At the hybrid DFT (HSE06) level, trigonal AlGaNP [P3m1, No. 156] (ε_[0001] = +4.5%, uniaxial) shows a computed electronic band gap of 0.00 eV.

At the r2SCAN+rVV10 level, orthorhombic HgTe$_4$Zn$_3$ [Pmn2$_1$, No. 31] shows an elastic stiffness constant C$_{44}$ of 17.5 GPa, an elastic stiffness constant C$_{55}$ of 17.4 GPa and an elastic stiffness constant C$_{66}$ of 20.3 GPa.

At the DFT (r2SCAN) level, Co24Pt5 [I-43m] shows a maximum atomic magnetic moment μ$_{max}$ of 2.02 Bohr magnetons, a net magnetization of 1.61 T, an unsigned degree of spin polarisation at E$_F$ of 71 % and a ferromagnetic stabilization energy relative to the lowest competing magnetic order of 191 meV per magnetic atom.

According to DFT (r2SCAN), tetragonal CuFeZr$_2$ [P4/mmm, No. 123] has a total magnetic moment per atom of 0.07 μ_B/atom.

At the r2SCAN+rVV10 level, tetragonal HfSiTe [P4/nmm, No. 129] shows a ΔH$_f$ of -0.81 eV atom⁻¹.

According to DFT (r2SCAN), cubic Ba$_2$GaO$_6$Ru [Fm$\bar{3}$m, No. 225] has an electron density-of-states effective mass of 2.0 m0, an effective density of states in the conduction band at 300 K of 7.1e+19 cm^-3, an E(next same-spin CB) − E(lowest CB) of 0.36 eV, an effective mass of a hole (m*$_h$) of 2.6 m0, a hole DOS effective mass of 3.2 m0 and an effective density of states in the valence band at 300 K of 1.4e+20 cm^-3.

According to PET-OMat-S (machine-learned potential), tetragonal As$_2$AuIn$_3$Te$_2$ [P$\bar{4}$m2, No. 115] (shear strain of +2.25% between the [110] and [001] directions) has a strain energy of 1.325 meV per atom and a shear stress of 0.592 GPa.

According to PBEsol, with HSE06's band energies, Ag2InAlO4 [P-3m1] has a relative contribution of acoustic phonons to the resistivity for conduction electrons, to the nearest 5 per cent of 10 %, an electron momentum relaxation time of 63 fs, an electron mobility along the highest-mobility axis (full matrix elements) of 370 cm² V⁻¹ s⁻¹, an absolute value of the Seebeck coefficient S at n = 10¹⁸ cm⁻³ (n-type, same model) of 330 μV/K, a DOS effective mass m*$_d$ of electrons with HSE06 band energies of 0.40 m0 and an in-plane (basal) mobility of electrons in a uniaxial crystal of 220 cm² V⁻¹ s⁻¹.

At the DFT (r2SCAN) level, tetragonal Ni$_2$Si$_3$V [P$\bar{4}$m2, No. 115] shows a mean atomic volume of 13.2 Å3/atom.

According to r2SCAN+rVV10, rhombohedral Ce$_3$NaRb$_4$S$_8$ [R$\bar{3}$m, No. 166] has a partial DOS of Ce 5d states at E$_F$ per eV and Ce atom of 0.007, a partial DOS of Ce 4f states at E$_F$ per eV and Ce atom of 4.86 and a partial DOS of S 3p states at E$_F$ per eV and S atom of 0.004.

According to DFT (LDA), hexagonal titanium gold nitride (Ti4AuN3) [P63/mmc] has a DOS within ~0.4 eV of E$_F$ of 0.438 states/eV per atom.

At the HSE06 + SOC level, electrons in half-Heusler YNiBi [F-43m] shows a maximum power factor per unit relaxation time (PF/τ) at 300 K of 20 ×10¹⁰ W/(m K² s), a maximum power factor per unit relaxation time (PF/τ) at 600 K of 50 ×10¹⁰ W/(m K² s) and a maximum power factor per unit relaxation time (PF/τ) at 900 K of 84 ×10¹⁰ W/(m K² s).

At the DFT (r2SCAN) level, Sc3Ru4Al [Pmmm] shows a mean atomic volume of 15.5 Å3/atom.

At the r2SCAN + SOC level, electrons as charge carriers in monoclinic KZn(BH4)Cl2 [#11] shows a S at carrier concentration 1e+18 cm⁻³ and T = 300 K of -435 μV/K, a S at carrier concentration 1e+19 cm⁻³ and T = 300 K of -242 μV/K and a S at carrier concentration 1e+21 cm⁻³ and T = 300 K of -29 μV/K.

At the r2SCAN with HSE06's shift level, As$_{18}$S$_{82}$ glass (remark: a learned potential made the glass; this method failed a lab check: Tauc gap, between like materials) shows a computed Tauc bandgap E$_g$ of 2.277 eV.

According to r2SCAN+D3(BJ), rhombohedral AlIn$_3$N$_5$Sc [R3m, No. 160] (ε_[1$\bar{1}$00] = +2%, uniaxial) has a mean atomic volume of 14.3 Å3/atom.

According to SOGGA, cubic AsOsPd [F$\bar{4}$3m, No. 216] has a lowest zone-center optical phonon frequency (negative if imaginary) of 197.2 cm-1.

At the r2SCAN+U level, rhombohedral BaCr$_2$NiO$_8$ [R$\bar{3}$, No. 148] shows a barium phonon band centre of 82 cm-1, a nickel phonon band centre of 209 cm-1, a chromium phonon band centre of 452 cm-1 and an oxygen phonon band centre of 447 cm-1.

According to DFT (r2SCAN), orthorhombic Ag$_5$La$_6$Ru [Cmmm, No. 65] has an average interband contribution to Im(ε) in the 800–2500 nm range of 27.

At the DFT (r2SCAN) level, hexagonal Al$_2$N$_3$Sc [P$\bar{6}$m2, No. 187] (ε_[1$\bar{1}$00] = -1.5%, uniaxial) shows a lowest zone-center optical phonon frequency (negative if imaginary) of 100.2 cm-1.

According to r2SCAN shifted to the HSE06 gap, orthorhombic Fe$_2$La$_2$S$_5$ [Cmc2$_1$, No. 36] has an a-axis refractive index at 589 nm of 5.59, a refractive index along the b axis at 589 nm of 3.25 and a c-axis refractive index at 589 nm of 3.00.

According to MACE-MPA-0 (machine-learned potential), Li3Sc3Ag3Al2Ga [Imm2] has a ΔH$_f$ of -0.31 eV atom⁻¹.

At the HSE06 + SOC level, the interface of Al$_{0.3125}$Ga$_{0.6875}$As with In$_{0.375}$Al$_{0.625}$As$_{0.375}$P$_{0.625}$ grown on GaAs(001) shows a conduction band offset of In$_{0.375}$Al$_{0.625}$As$_{0.375}$P$_{0.625}$ with respect to Al$_{0.3125}$Ga$_{0.6875}$As of -0.093 eV, a valence band offset of Al$_{0.3125}$Ga$_{0.6875}$As with respect to In$_{0.375}$Al$_{0.625}$As$_{0.375}$P$_{0.625}$ of 0.414 eV, a computed bandgap of Al$_{0.3125}$Ga$_{0.6875}$As of 1.718 eV and a computed bandgap of In$_{0.375}$Al$_{0.625}$As$_{0.375}$P$_{0.625}$ of 2.038 eV.

At the r2SCAN on a learned potential's paths level, migration of the Al interstitial in monoclinic Al$_3$InN$_4$ [Cm, No. 8] (ion charge: 3, path: the easiest) shows a migration barrier of 1.25 eV.